Calculated properties

Crystal & Symmetry & Theory & Density [g/cm³] \\
\hline
Co$_4$Ni$_2$Rh$_3$ & C2/m & r2SCAN & 10.2 \\